| formula | space group | method | phonon cutoff frequency [cm⁻¹] | frequency of the uppermost LO branch as q → 0 [cm⁻¹] | mean phonon frequency [cm⁻¹] | Debye temperature ΘD based on the mean phonon frequency ⟨ω⟩ [K] | max. phononic bandgap width [cm⁻¹] | vibrational energy at 0 K [meV atom⁻¹] |
|---|---|---|---|---|---|---|---|---|
| FeSc2SnO6 | P1 | r2SCAN+U | 688 | 687 | 353 | 677 | 6 | 65.7 |